Computed values

Task: estimate the Boltzmann equation in r2SCAN+D4, with Se's mass set to 127.6 result for SiSe in Cmc21 (temperature: 300, mass of: Se, mass: 127.6).
Answer: directionally averaged κ_L at room temperature from the r2SCAN phonon BTE with one element's mass altered 8.65 W/mK, largest principal value of the r2SCAN BTE lattice thermal conductivity tensor at room temperature with the mass of one element artificially altered 12.50 W/mK, r2SCAN BTE phonon thermal conductivity κ_ph in the direction of poorest heat conduction at room temperature, with one element assigned a different mass 0.97 W/mK, ratio of maximum to minimum directional lattice thermal conductivity at room temperature from the Boltzmann transport equation with r2SCAN and an altered atomic mass for one element 12.93, mean phonon thermal conductivity of the isotopically pure crystal at room temperature from the Boltzmann transport equation in r2SCAN, with the mass of one element altered 8.99 W/mK and average frequency-normalised phonon broadening at room temperature from Boltzmann transport in r2SCAN with a modified mass for one element 1.50 %